| formula | symmetry | method | remark | result |
|---|---|---|---|---|
| CsCl-type PdMg | - | PBE | - | unit cell volume 32.39 Å³; number of formula units Z 1 |
| Co4MnHf | F-43m, No. 216 | r²SCAN | - | volume of the conventional unit cell (Z = 4) 308.2 Å³ |
| CsScSe2O6 | Pnma, No. 62 | revPBE | it relaxed far from the starting structure | unit cell volume 787.2 Å³; number of formula units Z 4; volume per atom 19.68 Å³ |
| ZnCdSe2 | Pmc21, No. 26 | Stillinger-Weber (force field) | - | volume of the unit cell (8 atoms) 200.9 Å³ |
| ReVBr6 | R3, No. 146 | r²SCAN+U | - | volume of the conventional unit cell (hexagonal axes) 706.1 Å³; number of atoms in the cell 24 |
| Rh2Mn2B | P4/mmm, No. 123 | r²SCAN | - | unit cell volume 66.25 Å³; number of atoms in the cell 5 |
| HgCa2As2 | Cmc21, No. 36 | HSE06 | - | unit-cell volume 510.2 Å³; number of formula units Z 4 |
| Sn3S2Cl2 | C2/m | optB86b-vdW | - | unit cell volume (14 atoms) 378.0 Å³; volume per atom 27.00 Å³ |
| LaSH | P-6m2, No. 187 | PBEsol | - | volume of the unit cell 52.73 Å³; number of atoms in the cell 3; volume per atom 17.58 Å³ |
| Ag5Ni | Cmmm, No. 65 | EAM (force field) | - | volume of the conventional unit cell 195.3 Å³; number of atoms in the cell 12 |
| ZrNaS2 | R-3m, No. 166 | r²SCAN | - | unit cell volume (hexagonal axes, Z = 3) 237.6 Å³ |
| Bi2Ni2TiMg | R3m, No. 160 | PET-MAD-S 1.6 (machine-learned potential) | - | unit cell volume (hexagonal axes) 341.9 Å³; number of atoms in the cell 18 |
| Sn2Te3O8 | Cmcm, No. 63 | r²SCAN | - | unit cell volume (156 atoms) 2650 Å³; volume per atom 16.99 Å³ |
| Ba3GeO5 | P-43m, No. 215 | rigid-ion Morse (force field) | - | conventional cell volume (9 atoms) 179.2 Å³ |
| ZnHgSeTe | P3m1, No. 156 | PET-MAD-S 1.6 (machine-learned potential) | - | unit cell volume (4 atoms) 116.1 Å³ |
| 3C-SiC | F-43m, No. 216 | PET-OMat-S (machine-learned potential) | - | unit cell volume 83.81 Å³; number of formula units Z 4 |